Simulation summary

We ran DFT (r2SCAN) on EuPtSbO6 [P-31c] and found that its total magnetic moment per atom is 0.67 μB per atom.
We ran r²SCAN+rVV10 on orthorhombic SnSi2S6 [Fdd2] and found that its total magnetic moment per atom is 0.00 μB per atom.
When C6H20CuN10 [P-1] is calculated with r²SCAN+rVV10, the total magnetic moment per atom is 0.03 μB per atom.
When rhombohedral CoRh3O6 [R3] is calculated with DFT (r2SCAN) (remark: the magnetic order is undecided), the total magnetic moment per atom is 0.00 μB per atom.
When Li5InCl8 [Cmmm] is calculated with DFT (r2SCAN), the total magnetic moment per atom is 0.00 μB per atom.
We ran DFT (LDA) on CdMn2Rh3 [P4/mmm] and found that its total magnetic moment per atom is 1.27 μB per atom.
When orthorhombic W2NiRu [Pmmn] is calculated with revTPSS, the total magnetic moment per atom is 0.00 μB per atom.
We ran DFT (r2SCAN) on orthorhombic PuTcB2 [Pnma] and found that its total magnetic moment per atom is 0.00 μB per atom.